[r2SCAN+U] Cr₂O₈SrY (F222, No. 22): closest Cr–O contact distance = 1.64 angstrom, closest Y–O contact distance = 2.34 angstrom, closest Sr–O contact distance = 2.44 angstrom
[r²SCAN] Cu₃TiZn₉ (C2/m, No. 12): modulus of rigidity (G) = 55.4 GPa, modulus of elasticity = 143 GPa, negative ratio of transverse to axial strain = 0.29, density ρ = 7.72 g cm⁻³, bulk modulus = 111 GPa, Ranganathan–Ostoja-Starzewski anisotropy index = 0.33
[QSGW with the vertex] Ga₂GeSe (I4̄2d, No. 122): E_g (QSGW with vertex corrections) = 1.34 eV, minimum direct band gap from QSGW with vertex corrections = 1.34 eV
[HSE06] Y2ScInN4 (Cmmm), -1.2% biaxial strain in the (001) plane: calculated band-gap energy = 1.87 eV
[PET-MAD] BaGePd (P2₁3, No. 198), (111) face: non-dissociative H₂ adsorption energy for structures optimised and evaluated with a machine-learning interatomic potential = -0.13 eV
[r²SCAN] KSmHP3O10 (P-1): elastic stiffness C11 = 118 GPa, elastic stiffness C12 = 26.3 GPa, elastic stiffness C13 = 25.4 GPa, elastic stiffness C22 = 65.3 GPa, elastic stiffness C23 = 23.2 GPa, elastic stiffness C33 = 76.6 GPa
[r²SCAN] GaHf₂Zn₃ (Fmmm, No. 69): Ga-site V_zz = 4.60 ×10²¹ V/m², η_Q(Ga) = 0.07, Ga quadrupolar coupling magnitude = 19.0 MHz, highest pure quadrupole resonance frequency of gallium = 9.51 MHz
[r²SCAN] Ag₂Au₁₅Ba₂ (R3̄m, No. 166): atomic volume = 20.4 Å³ per atom
[PBEsol+D3(BJ)] C₆Si₅Sn (C222, No. 21), substitutional phosphorus impurity at the carbon site (PC) (next to 4 Si), 1 of 12 replaced (remark: doubtful: it includes the strain energy of another functional's geometry): substitution energy = 1.57 eV
[r²SCAN] MgMoO₆Sr₂ (C2/m, No. 12): CBM effective mass = 1.30 m_e
[r²SCAN] Bi₂O₈SbY (Cmmm, No. 65): Sb-site V_zz = -5.59 ×10²¹ V/m², η_Q(Sb) = 0.16, Sb quadrupolar coupling magnitude = 73.4 MHz, highest pure quadrupole resonance frequency of antimony = 21.9 MHz
[r²SCAN] Ca₂Mn₂N₃ (C2/m, No. 12): logarithmic derivative of the magnetic moment with respect to volume = 0.81, bulk modulus = 108 GPa
[r2SCAN with HSE06 band edges] Cu2TiSe3 (C2/m), interstitial H: zero-phonon energy for hole capture at a centre of charge 0 = 0.68 eV, reorganisation energy λ for hole capture by a centre of charge 0 = 0.07 eV, luminescence peak if a centre of charge 0 captures a hole radiatively = 0.62 eV, luminescence band width at 300 K for capture of a hole by the defect with charge 0 = 0.14 eV
[r2SCAN with hybrid band edges] Zn₀.₈Ga₀.₂O₁.₁/GaN (remark: a learned potential made the glass): valence band offset (VBO, hole barrier) = 0.626 eV
[GGA-PBEsol] O₂W (Pnma, No. 62): calculated band-gap energy = 0.00 eV
[r²SCAN] AlFeRh₂ (P4/mmm, No. 123): incompressibility = 217 GPa